Computed values

DFT-r2SCAN run on BaPPt (100) (P2_13) finished: surface energy = 0.76 J/m²
DFT-PBE run on La2N3Th (01-11) (P-3m1) finished: surface energy = 0.98 J/m²